First-principles data

According to HSE06, the (10-14) surface of LaCrO3 (R-3c) (ending in O over LaCrO, from the bulk band edges) has a surface IP of 6.33 eV.